Computed values

[DFT-PBEsol] AlNiMn [P4/nmm, no. 129]: conventional cell volume (Z = 2) = 67.53 Å³